Calculated properties

crystal; symmetry; theory; remark; result
MgInGaTe4; I-4; r2SCAN+rVV10; -; unit-cell volume (14 atoms) 468.0 Å³
VB2O4; P21/c; r2SCAN+U+rVV10; -; conventional cell volume (Z = 8) 464.2 Å³
tetragonal rutile vanadium dioxide; -; SevenNet-0 (machine-learned potential); doubtful: it relaxed to a cell whose proportions differ from the given one's by over 8%; cell volume (6 atoms) 61.88 Å³
2H-molybdenum disulfide; -; r2SCAN+rVV10; -; "unit cell volume 108.4 Å³; number of atoms in the cell 6"
TeO2; P212121; PBEsol; -; "conventional cell volume 181.7 Å³; number of atoms in the cell 12"
L12 Fe₃Pd; Pm3̄m; PBEsol; -; unit cell volume (4 atoms) 49.38 Å³
cubic ScMgCd₂; Fm3̄m; r²SCAN; -; "cell volume 334.4 Å³; number of atoms in the cell 16"
Cs7RbSn4Br6Cl18; Cmm2; r²SCAN; -; "cell volume 2375 Å³; number of formula units Z 2"